Calculations on Heusler ScCu2In with CHGNet 0.3.0 (machine-learned potential) yield a cell volume V (Z = 4) of 261.3 Å³.

With LAK, we obtain for AgI3 in R-3m, rhombohedral a cell volume V (hexagonal axes, Z = 3) of 506.0 Å³.

With WC, we obtain for Sr5Ca in P4/mmm a cell volume V of 284.6 Å³ and a number of atoms in the cell of 6.

Calculations on MgLa2TiO6 in R-3 with hybrid DFT (HSE06) yield a cell volume V (hexagonal axes, Z = 3) of 361.9 Å³.

Calculations on YFe2GeP in I4mm, tetragonal with DFT (r2SCAN) yield a cell volume V of 146.8 Å³ and a number of atoms in the cell of 10.

Calculations on Ti8CuRuRh2 in I4/mmm with PET-MAD-S 1.6 (machine-learned potential) yield a cell volume V of 365.7 Å³ and a number of formula units Z of 2.

Calculations on Li3Al2Bi2 in C2/m, monoclinic with DFT (PBEsol) yield a cell volume V of 318.0 Å³ and a number of formula units Z of 2.

With DFT (PBE), we obtain for TiSiGe2 in P-4m2, tetragonal a cell volume V of 94.73 Å³, a number of atoms in the cell of 4 and a volume per atom of 23.68 Å³.